{"formula": "CaDy3Ni6P6O2", "sg": "P4mm", "case": "U: 5, valence: 3", "xc": "r2SCAN+U, with Dy³⁺ and U = 5 eV", "r2SCAN+U bandgap with 4f electrons treated as valence [eV]": 0.00}
{"formula": "Ca₂ErTaO₆", "sg": "Pc, no. 7", "case": "U: 2, valence: 3", "xc": "r2SCAN+U, with Er³⁺ and U = 2 eV", "r2SCAN+U bandgap with 4f electrons treated as valence [eV]": 4.24}